Computed values

Fr3TeSe (P-6) / r2SCAN+rVV10 / Vzz(Se) 60.8 ×10²¹ V/m² / electric field gradient asymmetry η at the selenium nucleus 0.00
InCu2Te3 (Cc) / r2SCAN+rVV10 / Vzz(In) -3.58 ×10²¹ V/m² / electric field gradient asymmetry η at the indium nucleus 0.99 / In quadrupolar coupling magnitude 66.9 MHz / highest ν_NQR(In) 10.2 MHz
NiLa2Sr (C2/m) / r2SCAN / Vzz(Sr) -3.52 ×10²¹ V/m² / electric field gradient asymmetry η at the strontium nucleus 0.15 / Sr quadrupolar coupling magnitude 25.9 MHz / highest ν_NQR(Sr) 4.32 MHz / Vzz(La) 6.41 ×10²¹ V/m² / electric field gradient asymmetry η at the lanthanum nucleus 0.80
GaInZnPd (I4mm) / r2SCAN / Vzz(Ga) -3.33 ×10²¹ V/m² / electric field gradient asymmetry η at the gallium nucleus 0.00 / Ga quadrupolar coupling magnitude 13.8 MHz / highest ν_NQR(Ga) 6.88 MHz
Ga3Pt4NiY2 (P-4m2) / r2SCAN / Vzz(Y) 3.98 ×10²¹ V/m² / electric field gradient asymmetry η at the yttrium nucleus 0.07 / Vzz(Ni) -3.20 ×10²¹ V/m² / electric field gradient asymmetry η at the nickel nucleus 0.00 / Ni quadrupolar coupling magnitude 12.5 MHz / highest ν_NQR(Ni) 6.26 MHz
Mn5Zr2B4 (Fmmm) / r2SCAN / Vzz(Zr) -2.84 ×10²¹ V/m² / electric field gradient asymmetry η at the zirconium nucleus 0.51 / Zr quadrupolar coupling magnitude 12.1 MHz / highest ν_NQR(Zr) 3.47 MHz / Vzz(B) 1.33 ×10²¹ V/m² / electric field gradient asymmetry η at the boron nucleus 0.90
MgCaSrF6 (P-31c) / r2SCAN / Vzz(Sr) 0.08 ×10²¹ V/m² / electric field gradient asymmetry η at the strontium nucleus 0.00 / Sr quadrupolar coupling magnitude 0.588 MHz / highest ν_NQR(Sr) 0.098 MHz / Vzz(Ca) 2.83 ×10²¹ V/m² / electric field gradient asymmetry η at the calcium nucleus 0.00
Ni3MgB (Pm-3m) / r2SCAN / Vzz(Mg) 0.00 ×10²¹ V/m² / Vzz(Ni) 1.79 ×10²¹ V/m² / electric field gradient asymmetry η at the nickel nucleus 0.00 / Ni quadrupolar coupling magnitude 7.00 MHz / highest ν_NQR(Ni) 3.50 MHz / Vzz(B) 0.00 ×10²¹ V/m²
Ag4Sc3Ge2 (P-62m) / r2SCAN / Vzz(Sc) -1.30 ×10²¹ V/m² / electric field gradient asymmetry η at the scandium nucleus 0.23 / Sc quadrupolar coupling magnitude 6.93 MHz / highest ν_NQR(Sc) 1.48 MHz / Vzz(Ge) -6.93 ×10²¹ V/m² / electric field gradient asymmetry η at the germanium nucleus 0.00
Sc3CNS (P-3m1) / r2SCAN / Vzz(C) -0.21 ×10²¹ V/m² / electric field gradient asymmetry η at the carbon nucleus 0.00 / Vzz(N) -0.22 ×10²¹ V/m² / electric field gradient asymmetry η at the nitrogen nucleus 0.00 / N quadrupolar coupling magnitude 0.109 MHz / highest ν_NQR(N) 0.082 MHz
Al7GaLa2 (P4mm) / r2SCAN / Vzz(Ga) 1.09 ×10²¹ V/m² / electric field gradient asymmetry η at the gallium nucleus 0.00 / Ga quadrupolar coupling magnitude 4.50 MHz / highest ν_NQR(Ga) 2.25 MHz
CoCO3 (R-3c) / r2SCAN+U / Vzz(Co) 10.0 ×10²¹ V/m² / electric field gradient asymmetry η at the cobalt nucleus 0.00 / Co quadrupolar coupling magnitude 102 MHz / highest ν_NQR(Co) 21.8 MHz / Vzz(C) 3.02 ×10²¹ V/m² / electric field gradient asymmetry η at the carbon nucleus 0.00
C16H32CuN14O6 (P-1) / r2SCAN+rVV10 / Vzz(Cu) -7.04 ×10²¹ V/m² / electric field gradient asymmetry η at the copper nucleus 0.17 / Cu quadrupolar coupling magnitude 37.5 MHz / highest ν_NQR(Cu) 18.8 MHz
Ac3InGa5O14 (P321) / r2SCAN / Vzz(In) -5.04 ×10²¹ V/m² / electric field gradient asymmetry η at the indium nucleus 0.00 / In quadrupolar coupling magnitude 94.2 MHz / highest ν_NQR(In) 15.7 MHz / Vzz(Ac) 17.5 ×10²¹ V/m² / electric field gradient asymmetry η at the actinium nucleus 0.58
InCo2Np2 (P4/mbm) / r2SCAN / Vzz(Co) 5.28 ×10²¹ V/m² / electric field gradient asymmetry η at the cobalt nucleus 0.46 / Co quadrupolar coupling magnitude 53.6 MHz / highest ν_NQR(Co) 11.2 MHz / Vzz(In) 8.16 ×10²¹ V/m² / electric field gradient asymmetry η at the indium nucleus 0.00
LaCrRuO6 (P-1) / r2SCAN+U / Vzz(Cr) -6.88 ×10²¹ V/m² / electric field gradient asymmetry η at the chromium nucleus 0.11 / Cr quadrupolar coupling magnitude 24.9 MHz / highest ν_NQR(Cr) 12.5 MHz / Vzz(Ru) 6.36 ×10²¹ V/m² / electric field gradient asymmetry η at the ruthenium nucleus 0.28